Computed values

| Compound | Symmetry | Theory | Result |
|---|---|---|---|
| CaCo2Si2N | I4/mmm | PBEsol+DMFT | electronic heat capacity coefficient γ 12.246 mJ/(mol K²) |
| orthorhombic Bi2CuIrO8 | No. 65 | r²SCAN | energy above hull 90 meV/atom; cohesive energy 4.04 eV/atom; states at Fermi level 0.18 per eV per atom; unenhanced Sommerfeld coefficient 5.2 mJ/(mol K²); density 8.94 g/cm³; formation energy with spin-orbit coupling -0.777 eV/atom |